Simulation summary

AgAlSe2(101) (I-42d) deposited on KMgF3(110) (Pm-3m); r2SCAN+rVV10 with HSE06 band edges; valence-band offset (film minus the substrate) 5.25 eV; conduction-band offset (film minus the substrate) -2.24 eV
Sn3TaS2Se6 in P3m1, neutral Se-on-Sn antisite (Se_Sn) (site 3 of 3), 48 atoms per supercell; r2SCAN+D3(BJ); average outward displacement of the defect's nearest neighbors -0.011 Å; maximum change in position of a host atom 0.050 Å
PdAg2Sn4 intermetallic in C2/m; r²SCAN; second-order elastic constant C44 29.6 GPa; second-order elastic constant C55 19.4 GPa; second-order elastic constant C66 26.2 GPa; second-order elastic constant C15 -11.8 GPa; second-order elastic constant C25 -4.0 GPa; second-order elastic constant C35 -9.9 GPa
hafnium molybdenum nitride (Hf3MoN4) in I4/mmm; GGA-PBEsol; softest optical mode frequency at q = 0 (negative if unstable) -126.0 cm⁻¹
1T-chromium ditelluride; revPBE; atomic volume 39 A^3/atom
TiNiGe in P-62m; HSE; density of states within about 0.4 eV of the Fermi energy 0.374 states/eV per atom; arithmetic mean of the Voigt and Reuss shear moduli 85.42 GPa; VRH Young's modulus 220.2 GPa; elastic stiffness c11 263.8 GPa; elastic stiffness c12 112.9 GPa; elastic stiffness c13 139.2 GPa
cadmium tin nitride (CdSnN2) in R-3m; r2SCAN+rVV10; net magnetization 0.0 Bohr magnetons per atom
Ca2Ag3Ga4Sn intermetallic in P-4m2; r²SCAN; Im ε_inter at ħω = 3 eV 13; Im ε_inter at ħω = 5 eV 4.6
lead zirconate (PbZrO3) in Cm; r²SCAN; electron effective mass perpendicular to the bc plane 0.27 m_0; conduction-band effective mass along b 0.48 m_0; electron effective mass me* along the c direction 0.49 m_0
Ti2CuIn intermetallic in P4/mmm; r²SCAN; E_form -0.2 eV per atom
Fe5NbP6O24 in P1; r2SCAN+U; E_form -2.3 eV per atom
Rh(001) on Sr2TiO4(001) (K2NiF4 structure); r2SCAN+rVV10 (remark: this method failed a lab check: a work of adhesion's change between two substrates); work of separation 1.32 J m⁻²; work of adhesion Wad (at most 2γ_metal) 1.32 J m⁻²; Young contact angle θY 125 deg
aluminum titanium oxide (Al4TiO8) in C2/m; HSE; theoretical minimum direct band gap 4.19 eV
yttrium copper fluoride (YCuF6) in R-3; r²SCAN; B/G ratio 0.84; longitudinal wave speed cL 3.68 km/s; transverse wave speed cT 2.50 km/s; Debye sound velocity vD 2.72 km/s; ΘD 339 K; glass limit of κ_lat 0.84 W m⁻¹ K⁻¹
Fe2Ni5Pt5 intermetallic in C2/m; r2SCAN + SOC; magnetocrystalline anisotropy coefficient 1.33 MJ/m³; μ₀H_a 3.6 T; κ (magnetic hardness) 1.41; theoretical maximum energy product 168 kJ/m³; spin magnetization 0.92 T
ZrTa2Fe3 intermetallic in P4/mmm, alternating spin-up and spin-down (100) planes; r2SCAN+SOC; net magnetization 0.0 Bohr magnetons per atom
zirconium titanium palladium arsenide (Zr2TiPd4As4) in Pm; r²SCAN; resistivity–mean free path product along the worst axis 171 ×10⁻¹⁶ Ω m²
Y1.875Sb0.125O3 in Ia-3, random alloy; r²SCAN; average Y–O nearest-neighbor distance 2.29 Å; average Sb–O nearest-neighbor distance 2.36 Å
calcium tin selenide (Ca3SnSe4) in Cmmm; HSE; E_form -1.7 eV per atom
Ga4InP2As3 in R3m; r²SCAN; softest optical mode frequency at q = 0 (negative if unstable) 43.62 cm⁻¹
SrTiP2O8 in C2/c, absolute temperature 300 K; r²SCAN; κL along a 1.9 W m⁻¹ K⁻¹; b-direction phonon thermal conductivity kph 3.5 W m⁻¹ K⁻¹; c-axis phonon thermal conductivity kph 2.5 W m⁻¹ K⁻¹
lautite (CuAsS) in Pnma, Fe substituting for Cu, 1 in 8; WC (remark: doubtful: it includes the strain energy of another functional's geometry); substitution energy 0.4 eV
InP/In0.375Al0.625P0.5Sb0.5 heterostructure grown on InP(001); HSE06 + SOC; conduction-band offset (second layer minus the first layer) 0.606 eV; valence-band offset (first layer minus the second layer) -0.593 eV; theoretical bandgap of the first layer 1.384 eV; theoretical bandgap of the second layer 1.397 eV
Fe4PdNi5 intermetallic in Pmmm, (110) surface plane, 4.1 Å thick; HSE (remark: doubtful: it includes the strain energy of another functional's geometry); surface energy per unit area 1.8 J m⁻²
lithium magnesium iodide (Li2MgI4) in Cmmm, using the Li2CdI4 cell parameters; optB88-vdW; theoretical smallest direct gap 3.398 eV
lanthanum tin antimonide (La10Sn3Sb3) in P-62m; r²SCAN; number of electrons in occupied 5d states per La atom 2.1; centre of gravity of the occupied La 5d states with respect to the Fermi energy -1.62 eV; number of electrons in occupied 4f states per La atom 0.1; centre of gravity of the occupied La 4f states with respect to the Fermi energy -1.36 eV; number of electrons in occupied 5s states per Sn atom 1.4; centre of gravity of the occupied Sn 5s states with respect to the Fermi energy -6.99 eV
Sc4Se5S in C2/m; r²SCAN; average vibrational frequency of the scandium atoms 194 cm⁻¹; average vibrational frequency of the selenium atoms 139 cm⁻¹; average vibrational frequency of the sulfur atoms 212 cm⁻¹
BaSi2O5 in C2/c, interstitial O; r2SCAN with HSE06 band edges; unpaired-electron count n_unp at a net charge of +2 0.00; unpaired-electron count n_unp at a net charge of +1 1; unpaired-electron count n_unp at a net charge of 0 0.00; unpaired-electron count n_unp at a net charge of -1 1; unpaired-electron count n_unp at a net charge of -2 0.00
CoNi5 intermetallic in P2/m, +1.5% (100) biaxial strain; GGA-PBEsol; density of states within about 0.2 eV of the Fermi energy 1.405 states/eV per atom; spin polarization near the Fermi level -76.58 %; maximum atom-resolved spin moment 1.708 μB; strain-induced change in total energy 5.904 meV atom⁻¹; average in-plane normal stress (+ tensile, − compressive) 6.058 GPa
scandium gallium oxide (ScGaO2) in R-3m; r²SCAN; bulk modulus B0 125 GPa
VO2 in C2/c; r2SCAN+U; valence band effective density of states Nv at 300 K 1.3e+20 cm⁻³; splitting between the top valence band and the next same-spin band 0.10 eV; splitting between the highest spin-up and highest spin-down valence states 2.02 eV
alpha-alumina in R-3c, C on the Al site paired with Ca on the Al site (C_Al–Ca_Al); HSE (remark: C_Al–Ca_Al(-4) has rearranged away from the named sites; the host may rearrange around C_Al–Ca_Al(-4); C_Al–Ca_Al(-4) may not be converged); metastable charge-state transition level (-5/-4) referenced to the VBM 7.50 eV; metastable charge-state transition level (-5/-4) under the CBM 0.60 eV